Computed values

1. CuCrF5 in C2/c, monoclinic: r²SCAN+U shifted to the HSE06 gap threshold energy for direct absorption of 1 per micrometer 4.23 eV, calculated blueshift of the absorption onset from the bandgap 0.46 eV, threshold energy for direct absorption of 10 per micrometer 4.87 eV, direct absorption coefficient at 589 nm 0.00 per μm, theoretical maximum power conversion efficiency of a 0.5 μm thick solar cell from direct absorption 0.0 %
2. Ag3In(PO4)2 in C2/m, monoclinic: r²SCAN shifted to the HSE06 gap threshold energy for direct absorption of 1 per micrometer 4.08 eV, calculated blueshift of the absorption onset from the bandgap 1.10 eV, threshold energy for direct absorption of 10 per micrometer 5.70 eV, direct absorption coefficient at 589 nm 0.00 per μm, theoretical maximum power conversion efficiency of a 0.5 μm thick solar cell from direct absorption 0.3 %
3. Ca2WO5 in Pnma: r²SCAN shifted to the HSE06 gap threshold energy for direct absorption of 1 per micrometer 4.23 eV, calculated blueshift of the absorption onset from the bandgap 0.07 eV, threshold energy for direct absorption of 10 per micrometer 4.78 eV, direct absorption coefficient at 589 nm 0.00 per μm, theoretical maximum power conversion efficiency of a 0.5 μm thick solar cell from direct absorption 0.0 %
4. RaYb2F8 in C2/m, monoclinic: r²SCAN shifted to the HSE06 gap threshold energy for direct absorption of 1 per micrometer 6.44 eV, calculated blueshift of the absorption onset from the bandgap 0.05 eV, threshold energy for direct absorption of 10 per micrometer 7.95 eV, direct absorption coefficient at 589 nm 0.00 per μm, theoretical maximum power conversion efficiency of a 0.5 μm thick solar cell from direct absorption 0.0 %
5. Fr2Li2GeO4 in P-1: r²SCAN shifted to the HSE06 gap threshold energy for direct absorption of 1 per micrometer 5.04 eV, calculated blueshift of the absorption onset from the bandgap 0.45 eV, threshold energy for direct absorption of 10 per micrometer 6.31 eV, direct absorption coefficient at 589 nm 0.00 per μm, theoretical maximum power conversion efficiency of a 0.5 μm thick solar cell from direct absorption 0.0 %
6. Sr2GeO4 in Fddd: r²SCAN shifted to the HSE06 gap threshold energy for direct absorption of 1 per micrometer 5.48 eV, calculated blueshift of the absorption onset from the bandgap 0.25 eV, threshold energy for direct absorption of 10 per micrometer 6.29 eV, direct absorption coefficient at 589 nm 0.00 per μm, theoretical maximum power conversion efficiency of a 0.5 μm thick solar cell from direct absorption 0.0 %
7. BaBiBO4 in P2_1/m, monoclinic: r²SCAN shifted to the HSE06 gap threshold energy for direct absorption of 1 per micrometer 3.87 eV, calculated blueshift of the absorption onset from the bandgap 0.11 eV, threshold energy for direct absorption of 10 per micrometer 4.77 eV, direct absorption coefficient at 589 nm 0.00 per μm, theoretical maximum power conversion efficiency of a 0.5 μm thick solar cell from direct absorption 0.1 %
8. Ca2CrF8 in P-1, triclinic: r²SCAN+U shifted to the HSE06 gap threshold energy for direct absorption of 1 per micrometer 3.16 eV, calculated blueshift of the absorption onset from the bandgap 0.01 eV, threshold energy for direct absorption of 10 per micrometer 5.09 eV, direct absorption coefficient at 589 nm 0.00 per μm, theoretical maximum power conversion efficiency of a 0.5 μm thick solar cell from direct absorption 1.5 %